Simulation summary

AgAsS2 (space group Cm) | PBE | volume of the conventional unit cell 169.0 Å³ | number of atoms in the cell 8
Cd5SeTe4 (space group I-4m2) | r²SCAN | volume of the conventional unit cell (20 atoms) 678.3 Å³
MgGeZn2O4 (space group Ima2) | MACE-MPA-0 (machine-learned potential) | volume of the conventional unit cell (Z = 4) 449.7 Å³
C4H20MnN2O10S2 (space group P-1) | r2SCAN+U+rVV10 | volume of the conventional unit cell 326.0 Å³ | number of atoms in the cell 39
Mg4Ga2O7 (space group P63/mmc) | SevenNet-l3i5 (machine-learned potential) | volume of the conventional unit cell (26 atoms) 301.1 Å³ | volume per atom 11.58 Å³
SrAg5Bi3 (space group Pnma) | r²SCAN | volume of the conventional unit cell (36 atoms) 903.2 Å³ | volume per atom 25.09 Å³
SmYCo (space group Immm) | PET-OMat-S (machine-learned potential) | volume of the conventional unit cell (Z = 4) 299.7 Å³
rhodium monosilicide (RhSi) (space group P63/mmc) | r²SCAN | volume of the conventional unit cell 58.40 Å³ | number of atoms in the cell 4 | volume per atom 14.60 Å³
HgPbF6 (space group R-3) | HSE06 | volume of the conventional unit cell (hexagonal axes) 438.5 Å³ | number of formula units Z 3 | volume per atom 18.27 Å³
LuFeSi (space group P4/nmm) | PBEsol | volume of the conventional unit cell (Z = 2) 96.96 Å³
lutetium monosilicate (Lu2SiO5) (space group C2/c) | r2SCAN+rVV10 | volume of the conventional unit cell 352.5 Å³ | number of atoms in the cell 32
ordered K2Cd0.5Zn0.5Pb (space group C2/m) | r2SCAN+rVV10 | volume of the conventional unit cell 583.0 Å³ | number of atoms in the cell 16